{"formula": "PbNi₂O₄", "sg": "Fd3̄m", "xc": "mBEEF", "remark": "another spin order may be lower", "magnetic moment [μB/formula unit]": 4.00}
{"formula": "SnPb₇Te₈", "sg": "Fm3̄m", "xc": "r²SCAN+rVV10", "total spin moment [μB/formula unit]": 0.00}